Formula; Symmetry; Functional; Mean Mo spin moment together with the spin it induces in its surroundings [Bohr magnetons]
Fr2LiMoI6; Fm-3m; r²SCAN+U+rVV10; 3
Sr2InMoO6; I4/mmm; r²SCAN+U; 1